{"formula": "CaAgSbTe3", "sg": "P21/m", "case": "Ag vacancy", "xc": "HSE06", "transition level above valence band (0/-1) [eV]": 0.00, "transition level below conduction band (0/-1) [eV]": 1.22}
{"formula": "Ba2YGaTe5", "sg": "Cmc21", "case": "Si on Ga's site", "xc": "r2SCAN+rVV10 with HSE06 band edges", "remark": "further charges may be stable", "transition level above valence band (+1/0) [eV]": 0.68, "transition level below conduction band (+1/0) [eV]": 0.40}